Calculated properties

| formula | symmetry | method | result |
|---|---|---|---|
| C2H6CuISe | P2_1/c, No. 14 | r2SCAN+rVV10 | principal EFG component V_zz at the Cu site -1.47 ×10²¹ V/m²; EFG asymmetry parameter η at the Cu site 0.96; magnitude of e²qQ/h at the Cu site 7.81 MHz; highest Cu NQR frequency 4.46 MHz; principal EFG component V_zz at the Se site -38.0 ×10²¹ V/m²; EFG asymmetry parameter η at the Se site 0.60 |
| NaZn4Sb3 | P63/mmc | DFT-r2SCAN | principal EFG component V_zz at the Na site -0.12 ×10²¹ V/m²; EFG asymmetry parameter η at the Na site 0.00; magnitude of e²qQ/h at the Na site 0.297 MHz; highest Na NQR frequency 0.148 MHz |
| TlInCr2O8·2H2O | C2/m, No. 12 | DFT-r2SCAN | principal EFG component V_zz at the Cr site -1.40 ×10²¹ V/m²; EFG asymmetry parameter η at the Cr site 0.42; magnitude of e²qQ/h at the Cr site 5.09 MHz; highest Cr NQR frequency 2.62 MHz |
| Sc4MgCu | P4/mmm | DFT-r2SCAN | principal EFG component V_zz at the Mg site -0.47 ×10²¹ V/m²; EFG asymmetry parameter η at the Mg site 0.00; magnitude of e²qQ/h at the Mg site 2.24 MHz; highest Mg NQR frequency 0.673 MHz; principal EFG component V_zz at the Cu site -0.42 ×10²¹ V/m²; EFG asymmetry parameter η at the Cu site 0.00 |
| Zr3TiF15 | C2/c, No. 15 | r2SCAN+U | principal EFG component V_zz at the Ti site 9.50 ×10²¹ V/m²; EFG asymmetry parameter η at the Ti site 0.22; magnitude of e²qQ/h at the Ti site 56.7 MHz; highest Ti NQR frequency 12.1 MHz |
| SrCuGaAl | R3m, No. 160 | DFT-r2SCAN | principal EFG component V_zz at the Sr site -3.55 ×10²¹ V/m²; EFG asymmetry parameter η at the Sr site 0.00; magnitude of e²qQ/h at the Sr site 26.1 MHz; highest Sr NQR frequency 4.36 MHz; principal EFG component V_zz at the Cu site 2.09 ×10²¹ V/m²; EFG asymmetry parameter η at the Cu site 0.00 |
| Ba3Fe2ZrO8 | P-3m1, No. 164 | r2SCAN+U | principal EFG component V_zz at the Fe site -9.61 ×10²¹ V/m²; EFG asymmetry parameter η at the Fe site 0.00; principal EFG component V_zz at the Zr site -3.80 ×10²¹ V/m²; EFG asymmetry parameter η at the Zr site 0.00; magnitude of e²qQ/h at the Zr site 16.2 MHz; highest Zr NQR frequency 4.85 MHz |
| LuCuAs2 | P4/nmm, No. 129 | DFT-r2SCAN | principal EFG component V_zz at the Lu site 3.12 ×10²¹ V/m²; EFG asymmetry parameter η at the Lu site 0.00; magnitude of e²qQ/h at the Lu site 264 MHz; highest Lu NQR frequency 56.5 MHz; principal EFG component V_zz at the Cu site 1.05 ×10²¹ V/m²; EFG asymmetry parameter η at the Cu site 0.00 |